First-principles data

When francium barium zinc fluoride (FrBa2Zn2F9) in R3m, #160 is calculated with r²SCAN, the atomic volume is 15.4 A^3/atom.
We ran vdW-DF-cx on LiNdSi in P4/nmm and found that its atomic volume is 21.0 A^3/atom.
We ran r²SCAN+rVV10 on Mn2 Se1 Te2 in P-1, #2 and found that its atomic volume is 23.9 A^3/atom.
We ran r²SCAN and r²SCAN+rVV10 on sodium samarium telluride (NaSmTe2) in R-3m, #166 and found that its low-frequency dielectric constant is 14.8.
We ran r²SCAN on the random-alloy phase of ZnS0.364Se0.636 in F-43m, #216 and found that its ⟨dNN(Zn–Se)⟩ is 2.44 angstrom and its ⟨dNN(Zn–S)⟩ is 2.35 angstrom.
When barium scandium nitride (Ba3ScN3) in Pnma, #62 is calculated with r²SCAN, the enthalpy of formation is -0.95 eV atom⁻¹.
When barium samarium indium selenide (Ba2SmInSe5) in Cmc21, #36 is calculated with r²SCAN+rVV10, the hole effective mass along [010] is 0.42 m0, the hole effective mass along the a axis is 2.2 m0 and the effective hole mass along the crystallographic c axis is 2.5 m0.
When gadolinium copper tin telluride (GdCuSnTe3) in Cmcm, #63 is calculated with r²SCAN+rVV10, the magnitude of the Cu quadrupole coupling constant is 2.81 MHz, the position of the highest-frequency peak in the copper NQR spectrum is 1.42 MHz, the Vzz at the Sn nucleus is -4.80 ×10²¹ V/m² and the EFG asymmetry parameter η at the Sn site is 0.55.
When CoSb3 in Im-3 is calculated with r²SCAN, the low-frequency dielectric constant is 33.9.
When C15H17N3O4 in P-1, #2 is calculated with r²SCAN+rVV10, the energy above the convex hull is 193 meV atom⁻¹, the atomization energy per atom is 4.90 eV atom⁻¹ and the crystallographic density Dx is 1.43 g cm⁻³.
We ran r²SCAN on the 193Ir Mössbauer spectrum of MgIrPdAl in F-43m and found that its δIS (Ir, rel. to Ir metal) is -0.12 mm/s and its Ir Mössbauer ΔEQ is 0.00 mm/s.
We ran r²SCAN+U on a (001) slab of calcium cobalt tungsten oxide (Ca2CoWO6) in P21/c, #14 (terminated by a half-occupied layer of Ca2O2 over 2 O, from the bulk band edges) and found that its surface ionization potential is 3.95 eV.
When iron indium telluride (FeIn2Te4) in I-4, #82 is calculated with r²SCAN+rVV10, the effective mass of holes in the a–b plane is 2.5 m0 and the effective hole mass along the crystallographic c axis is 21 m0.
When Cu8Au2Ga intermetallic in P-1, #2 is calculated with r²SCAN, the Vzz at the Ga nucleus is -2.14 ×10²¹ V/m², the EFG asymmetry parameter η at the Ga site is 0.10, the magnitude of the Ga quadrupole coupling constant is 8.85 MHz and the position of the highest-frequency peak in the gallium NQR spectrum is 4.43 MHz.
We ran BEEF-vdW on Nb1 S4 Te2 W2 in Cm, #8 and found that its enthalpy of formation is -0.65 eV atom⁻¹.
We ran r²SCAN with HSE06 band edges on the H interstitial in 27R-SiC in R3m, #160 (under the most favorable growth conditions for the defect) and found that its E_f(q = +1, EF = E_VBM) is 1.31 eV, its E_f(q = 0, EF = E_VBM) is 3.73 eV and its E_f(q = -1, EF = E_VBM) is 4.96 eV.
We ran r²SCAN on Mg3PdAu2Ga3 intermetallic in P-62m, #189 and found that its ρλ along the worst axis is 13.7 ×10⁻¹⁶ Ω m².
We ran GGA-PBEsol on a (001) slab of orthorhombic CsO4I in Pnma, #62 (thickness t = 21.6 Å) and found that its calculated band gap is 2.61 eV.
When nickel indium tin antimonide (Ni2In2SnSb) in P-4m2, #115 is calculated with rVV10, the enthalpy of formation is -0.11 eV atom⁻¹.
We ran r²SCAN+rVV10 with HSE06 band edges on the CaF2(111)/hexagonal GaN(0001)A heterojunction and found that its VBM of CaF2 relative to GaN is -3.58 eV and its CBM of CaF2 relative to GaN is 2.71 eV.
We ran r²SCAN+rVV10 on nickel cobalt selenide (NiCo3Se8) in C2/m, #12 and found that its average interband ε₂ between 800 and 2500 nm is 26.
When Ge1 Hf1 O3 in Pm-3m, #221 (at 3 GPa) is calculated with HSE, the calculated band gap is 2.64 eV.
We ran r²SCAN on Ca2Ag2F7 in C2/m and found that its magnetic ordering (Curie) temperature is 50 K, its mean-field ordering temperature is 133 K, its Weiss temperature θW is 133 K and its bandwidth of the spin-wave dispersion is 296 meV.
When Au1 Mg1 O6 Se2 in C2/m, #12 is calculated with r²SCAN and HSE06, the highest LO frequency of the IR-active modes is 959 1/cm.